r2SCAN+rVV10 run on Na2Ba2Po2O (I4/mmm) finished: formation energy = -1.76 eV per atom
r2SCAN+rVV10 run on AsF3 (P212121) finished: formation energy = -2.29 eV per atom